NaLiSn2Br6 (R3); PET-OMat-S (machine-learned potential); cell volume (hexagonal axes) 987.3 Å³; number of formula units Z 3
LuCuTe2 (P3m1); r2SCAN+D4; cell volume V 108.0 Å³; number of atoms in the cell 4; volume per atom 27.00 Å³
NaOH·4H2O (Pm); r2SCAN+rVV10; cell volume V (15 atoms) 119.2 Å³
rock-salt YBi; MACE-MPA-0 (machine-learned potential); conventional cell volume (Z = 4) 256.0 Å³; volume per atom 32.00 Å³